DFT results

* CuAuSn (space group I4/mmm): r2SCAN surface energy for the energetically favored orientation and termination 0.66 J m⁻², Φ (lowest-energy face, lowest-energy termination) 4.23 eV
* Mn2Sb3O6Cl (space group P2/c): r2SCAN+U+rVV10 mean Bader charge on manganese atoms 1.53 e, mean Bader charge on antimony atoms 1.91 e, mean Bader charge on oxygen atoms -1.33 e, mean Bader charge on chlorine atoms -0.79 e
* MgFe2O4 (space group Cmcm): HSE06 calculated energy band gap 2.66 eV
* Sr2Au2Pb (space group Cmmm): r2SCAN 450 nm reflectance 44 %, 550 nm reflectance 44 %, 633 nm reflectance 50 %, 650 nm reflectance 53 %